First-principles data

- tetragonal Ca1 Cl2 H2 Na2 [No. 123]: PBE+D4 conventional cell volume 170.2 Å³, number of formula units Z 1, volume per atom 24.32 Å³
- cubic NbO (niobium(II) oxide) [No. 221]: r2SCAN+rVV10 conventional cell volume 74.58 Å³, number of atoms in the cell 6, volume per atom 12.43 Å³
- tetragonal Pd2 Pt1 Ti1 [No. 123]: GGA-PBEsol unit cell volume (Z = 1) 58.27 Å³
- monoclinic Ag5 Al1 [No. 12]: r²SCAN unit cell volume (12 atoms) 202.7 Å³
- monoclinic Br7 I1 Mg2 Ta2 [No. 8]: rVV10 unit cell volume (24 atoms) 649.6 Å³
- tetragonal B1 La1 Pt1 Rh2 [No. 123]: PBEsol+U cell volume V 77.44 Å³, number of atoms in the cell 5
- rhombohedral F3 O4 Sb1 Sn3 [No. 146]: SevenNet-l3i5 (machine-learned potential) cell volume V (hexagonal axes, 33 atoms) 670.7 Å³
- monoclinic Ce1 Co1 O4 Rb1 [No. 11]: r2SCAN+U unit cell volume (Z = 2) 236.3 Å³
- Ti3STe5 [P3m1]: LDA unit cell volume 215.9 Å³, number of atoms in the cell 9
- tetragonal Fe1 O2 Si1 Sr1 [No. 123]: GGA-PBE conventional cell volume 75.57 Å³, number of formula units Z 1, volume per atom 15.11 Å³
- Ca2NH [P-3m1]: LDA cell volume (4 atoms) 60.89 Å³
- tetragonal Cd2 Ni3 W1 [No. 123]: MS0 cell volume V 83.49 Å³, number of atoms in the cell 6, volume per atom 13.92 Å³